Within HSE06, HfIn2 (space group P4/mmm) is found to have a volume of the unit cell (3 atoms) of 70.84 Å³ and a volume per atom of 23.61 Å³.
Within HSE06, L10 NiPd is found to have a volume of the unit cell of 27.07 Å³, a number of atoms in the cell of 2 and a volume per atom of 13.53 Å³.
CdS (space group P63mc) was studied in PBE, where its volume of the unit cell equals 209.3 Å³, its number of formula units Z equals 4 and its volume per atom equals 26.17 Å³.
Pb2Sn2MgSe5 (space group R3m) was studied in PET-OMat-S (machine-learned potential), where its volume of the unit cell (hexagonal axes) equals 819.1 Å³ and its number of atoms in the cell equals 30.